Task: estimate the PBE+D3(BJ) result for a 2D sheet of In₄TeSeS₂ (Cm, no. 8) (2 layers).
Answer: cleavage energy 0.29 J/m²

Q: What does PBE+D3(BJ) give for a sheet of Bi2Sb2S3Te3 (Cm) (2 layers)?
A: The cleavage energy is 0.40 J/m².

Task: estimate the PBE+D3(BJ) result for a 2D sheet of SnPtS₃Se (Pm, no. 6) (1 layer).
Answer: cleavage energy 0.43 J/m²

Task: estimate the PBE+D3(BJ) result for a 2D sheet of HfSnSe₄ (C2/m, no. 12) (1 layer).
Answer: cleavage energy 0.37 J/m²

Q: What does PBE+D3(BJ) give for a sheet of Ti4N4Cl3Br (Fmm2) (1 layer)?
A: The cleavage energy is 0.27 J/m².

Task: estimate the PBE+D3(BJ) result for a 2D sheet of Sb₂STe₂ (R3m, no. 160) (1 layer).
Answer: cleavage energy 0.48 J/m²

Task: estimate the PBE+D2 result for a 2D sheet of ordered Zr₀.₅Ti₀.₅Se₂ (P2/m, no. 10) (3 layers) (remark: doubtful: it includes the strain energy of another functional's geometry).
Answer: cleavage energy 0.28 J/m²

Q: What does r2SCAN+D3(BJ) give for a 2D sheet of CdI2-type TiTe₂ (5 layers)?
A: The cleavage energy is 0.46 J/m².

Q: What does LDA give for a sheet of CuSnO2 (P4mm) (1 layer) (remark: doubtful)?
A: The cleavage energy is 0.27 J/m².

Q: What does rev-vdW-DF2 give for a sheet of GeSiO3 (R-3) (1 layer)?
A: The cleavage energy is 0.22 J/m².

Q: What does PBE+D3(BJ) give for a 2D sheet of NbMo₂S₃Se₃ (Cm, no. 8) (2 layers)?
A: The cleavage energy is 0.64 J/m².

Q: What does PET-MAD-S 1.6+D3(BJ) (machine-learned potential) give for a 2D sheet of In₂Sb₂Se₃Te₃ (Cm, no. 8) (1 layer)?
A: The cleavage energy is 0.37 J/m².

Q: What does PBE+D3(BJ) give for a 2D sheet of In₂NCl (Pmn2₁, no. 31) (2 layers)?
A: The cleavage energy is 0.39 J/m².

Q: What does PBE+D3(BJ) give for a 2D sheet of ordered WS₁.₅Se₀.₅ (Pm, no. 6) (2 layers)?
A: The cleavage energy is 0.59 J/m².

Task: estimate the PBE+D3(BJ) result for a 2D sheet of 3R-MoS₂ (4 layers).
Answer: cleavage energy 0.55 J/m²

Q: What does PET-MAD-S 1.6+D3(BJ) (machine-learned potential) give for a 2D sheet of WSSe (P3̄m1, no. 164) (2 layers)?
A: The cleavage energy is 0.48 J/m².

Task: estimate the r2SCAN+D3(BJ) result for a 2D sheet of CrSiTe₃ (R3̄, no. 148) (2 layers).
Answer: cleavage energy 0.34 J/m²

Q: What does r2SCAN+D3(BJ)-ATM give for a 2D sheet of CdI2-type H₂ZnO₂ (4 layers)?
A: The cleavage energy is 0.57 J/m².

Q: What does PET-OMat-S+D3(BJ) (machine-learned potential) give for a 2D sheet of BiSbS₃ (R3m, no. 160) (3 layers)?
A: The cleavage energy is 0.32 J/m².

Task: estimate the rVV10 result for a 2D sheet of SnPtSe₄ (P2/m, no. 10) (2 layers).
Answer: cleavage energy 0.47 J/m²

Task: estimate the PET-MAD-S 1.6+D3(BJ) (machine-learned potential) result for a 2D sheet of Sb₂Se₂Te (R3m, no. 160) (3 layers).
Answer: cleavage energy 0.38 J/m²

Q: What does r2SCAN+D3(BJ) give for a 2D sheet of 1T-SnSSe (3 layers)?
A: The cleavage energy is 0.31 J/m².

Task: estimate the SevenNet-0+D3(BJ) (machine-learned potential) result for a 2D sheet of Hf₂ZrS₂Se₄ (Cm, no. 8) (2 layers).
Answer: cleavage energy 0.44 J/m²

Task: estimate the PBE+D3 result for a sheet of InGaSSe (P3m1) (2 layers).
Answer: cleavage energy 0.29 J/m²

Task: estimate the PBE+D3(BJ) result for a 2D sheet of PbCdTe₂ (R3m, no. 160) (2 layers).
Answer: cleavage energy 0.35 J/m²

Task: estimate the PBE+D3(BJ) result for a sheet of Al2TeSe (R3m) (2 layers).
Answer: cleavage energy 0.29 J/m²

Q: What does PBE+D3(BJ) give for a 2D sheet of 3R-WS₂ (R3m, no. 160) (1 layer)?
A: The cleavage energy is 0.55 J/m².

Task: estimate the PBE+D3(BJ) result for a sheet of TiAsCl (P3m1) (2 layers).
Answer: cleavage energy 0.45 J/m²

Task: estimate the SevenNet-0+D3(BJ) (machine-learned potential) result for a sheet of Sn3S2Se4 (C2/m) (2 layers).
Answer: cleavage energy 0.32 J/m²

Task: estimate the PBE+D3(BJ) result for a 2D sheet of MoSTe (P3m1, no. 156) (2 layers).
Answer: cleavage energy 0.66 J/m²

Q: What does PBE+D3(BJ) give for a 2D sheet of TiS₂ (P3̄m1, no. 164) (1 layer)?
A: The cleavage energy is 0.53 J/m².

Task: estimate the rev-vdW-DF2 result for a 2D sheet of Ge₂Sc₂Se₅ (P3̄m1, no. 164) (1 layer).
Answer: cleavage energy 0.28 J/m²